Simulation summary

| Crystal | Space group | System | Method | Result |
|---|---|---|---|---|
| AgRuF6 | R-3 | (01-12) surface, top layer F, then 2 F | r²SCAN | moment within spheres of topmost atoms (Ru) 1.55 μB |
| M-type GdTaO4 | - | (11-1) surface, top layer O, then Gd | r²SCAN | moment within spheres of topmost atoms (Gd) 6.80 μB |
| KNaGdNbO5 | P4/nmm | (001) surface, top layer half a layer of K, then O | r²SCAN | moment within spheres of topmost atoms (Gd) 6.89 μB |
| Ba3Ta2VO9 | P-3m1 | (01-12) surface, top layer half a layer of O, then BaTaO | r²SCAN+U | moment within spheres of topmost atoms (V) 2.09 μB |